Task: estimate the r2SCAN result for Ag₂Mg₃Sc [P6₃/mmc, no. 194].
Answer: reflectance (450 nm) 63 %, reflectance (550 nm) 51 %, reflectance (633 nm) 52 % and reflectance (650 nm) 53 %

Task: estimate the r2SCAN result for PtLa [Pnma, no. 62].
Answer: reflectance (450 nm) 46 %, reflectance (550 nm) 46 %, reflectance (633 nm) 40 % and reflectance (650 nm) 40 %

Q: What does r2SCAN give for SnIrRhLaP [P4/nmm, no. 129]?
A: The reflectance (450 nm) is 44 %, the reflectance (550 nm) is 43 %, the reflectance (633 nm) is 48 % and the reflectance (650 nm) is 49 %.

Task: estimate the r2SCAN+rVV10 result for SnPdSe₄ [P2/m, no. 10].
Answer: reflectance (450 nm) 46 %, reflectance (550 nm) 52 %, reflectance (633 nm) 54 % and reflectance (650 nm) 54 %

Q: What does r2SCAN give for Ta₂Tl₂O₇ [Fd3̄m, no. 227]?
A: The reflectance (450 nm) is 24 %, the reflectance (550 nm) is 15 %, the reflectance (633 nm) is 11 % and the reflectance (650 nm) is 10 %.

Task: estimate the r2SCAN result for SrMg3Ga2 [C2/m].
Answer: reflectance (450 nm) 60 %, reflectance (550 nm) 59 %, reflectance (633 nm) 60 % and reflectance (650 nm) 60 %

Q: What does r2SCAN+rVV10 give for TiAsSe₄ [C2/m, no. 12]?
A: The reflectance (450 nm) is 34 %, the reflectance (550 nm) is 37 %, the reflectance (633 nm) is 38 % and the reflectance (650 nm) is 38 %.

Task: estimate the r2SCAN result for Ba₁₀Ge₇O₃ [P6̄m2, no. 187].
Answer: reflectance (450 nm) 35 %, reflectance (550 nm) 35 %, reflectance (633 nm) 28 % and reflectance (650 nm) 28 %

Task: estimate the r2SCAN result for Cu₄Zr₃Hf [Cm, no. 8].
Answer: reflectance (450 nm) 43 %, reflectance (550 nm) 55 %, reflectance (633 nm) 61 % and reflectance (650 nm) 62 %

Q: What does r2SCAN give for Pd₉ZrCa₂ [P4/mmm, no. 123]?
A: The reflectance (450 nm) is 54 %, the reflectance (550 nm) is 56 %, the reflectance (633 nm) is 53 % and the reflectance (650 nm) is 52 %.

Task: estimate the r2SCAN result for ZnCoMn [P3m1, no. 156].
Answer: reflectance (450 nm) 51 %, reflectance (550 nm) 51 %, reflectance (633 nm) 53 % and reflectance (650 nm) 53 %

Task: estimate the r2SCAN result for Cu₂RuY₃ [P4/mmm, no. 123].
Answer: reflectance (450 nm) 45 %, reflectance (550 nm) 52 %, reflectance (633 nm) 53 % and reflectance (650 nm) 53 %

Task: estimate the r2SCAN result for Rh₂KP₂ [I4/mmm, no. 139].
Answer: reflectance (450 nm) 45 %, reflectance (550 nm) 34 %, reflectance (633 nm) 32 % and reflectance (650 nm) 32 %

Task: estimate the r2SCAN result for AlGaRuNi [F4̄3m, no. 216].
Answer: reflectance (450 nm) 43 %, reflectance (550 nm) 49 %, reflectance (633 nm) 49 % and reflectance (650 nm) 49 %

Task: estimate the r2SCAN result for Rh₃ScSi₂ [Imma, no. 74].
Answer: reflectance (450 nm) 45 %, reflectance (550 nm) 50 %, reflectance (633 nm) 55 % and reflectance (650 nm) 54 %

Q: What does r2SCAN give for La2RuAg [Amm2]?
A: The reflectance (450 nm) is 52 %, the reflectance (550 nm) is 55 %, the reflectance (633 nm) is 56 % and the reflectance (650 nm) is 56 %.